## Ag₂HfI₆ (silver hafnium iodide) (R3̄, no. 148)
r²SCAN+D3(BJ) results
remark: without LO-TO splitting
highest phonon wavenumber at q = 0 (without LO–TO splitting): 145 cm-1

## BaPtV₂O₈ (barium platinum vanadium oxide) (C2/m, no. 12)
r2SCAN meta-GGA results
remark: without LO-TO splitting
highest phonon wavenumber at q = 0 (without LO–TO splitting): 969 cm-1

## BaAuScS₃ (barium gold scandium sulfide) (P2₁/m, no. 11)
r2SCAN meta-GGA results
remark: has imaginary modes; without LO-TO splitting
highest phonon wavenumber at q = 0 (without LO–TO splitting): 299 cm-1

## Ti (P6/mmm, no. 191), +1.5% [0001] uniaxial strain, lateral dimensions fixed
PET-MAD-S 1.6 (machine-learned potential) results
remark: without LO-TO splitting
highest phonon wavenumber at q = 0 (without LO–TO splitting): 211 cm-1